- YAg2 [I4/mmm], (110) surface, ending in YAg2 over YAg2: r²SCAN surface energy 1.0 J m-2